Computed values

VBO4 in I-4 was studied in r2SCAN+rVV10, where its volume of the conventional unit cell (12 atoms) equals 159.1 Å³ and its volume per atom equals 13.26 Å³.
W6P5N in No. 189 was studied in GGA-PBEsol, where its unit cell volume (12 atoms) equals 163.5 Å³ and its volume per atom equals 13.63 Å³.
Within r²SCAN, Sn3Zn8Ca3 in No. 71 is found to have a cell volume V (Z = 2) of 576.0 Å³.
Within MACE-MPA-0 (machine-learned potential), ordered Cd0.5Hg0.5Te in No. 115 is found to have a unit-cell volume of 147.6 Å³ and a number of atoms in the cell of 4.
Within r2SCAN+D3(BJ), Pd5ScSb in No. 123 is found to have a unit cell volume (Z = 1) of 117.8 Å³ and a volume per atom of 16.83 Å³.
Within HSE, BiNa2Rb in No. 225 is found to have a conventional cell volume of 516.6 Å³ and a number of formula units Z of 4.
Within r2SCAN+D4, Ge5As4Te5 in R3m is found to have a unit cell volume (hexagonal axes, Z = 3) of 1090 Å³ and a volume per atom of 25.95 Å³.
InVO2 in C2/m was studied in r2SCAN+U, where its cell volume V (8 atoms) equals 103.9 Å³.
Within r²SCAN, Pd2MgSi in No. 63 is found to have a cell volume V of 244.3 Å³ and a number of formula units Z of 4.
Within PET-OMAD-S (machine-learned potential), Pb2CaAsBr2Cl in P4/mmm is found to have a unit cell volume of 213.7 Å³ and a number of atoms in the cell of 7.
Within DFT-LDA, Cu4PdTa in No. 216 is found to have a volume of the conventional unit cell of 295.4 Å³ and a number of formula units Z of 4.
half-Heusler GaLiSi was studied in DFT-LDA, where its volume of the conventional unit cell equals 192.2 Å³, its number of formula units Z equals 4 and its volume per atom equals 16.02 Å³.